rhombohedral K$_2$Sn(BO$_3$)$_2$ (space group R$\bar{3}$m), wavelength: 213, thickness: 1000, diameter: 30, bias: 2, gap: HSE06, bands: semilocal by AMSET (on r²SCAN's bands) => electron mobility (μ$_e$) in the PD 34.8 cm²/(V s), μ$_h$ (photodiode) 5.7 cm²/(V s)
orthorhombic BeIrSbSe$_2$ (space group Pca2$_1$), wavelength: 430, thickness: 500, diameter: 20, bias: 1.2, gap: HSE06, bands: semilocal by AMSET (on r²SCAN's bands) => electron mobility (μ$_e$) in the PD 162.9 cm²/(V s), μ$_h$ (photodiode) 36.6 cm²/(V s)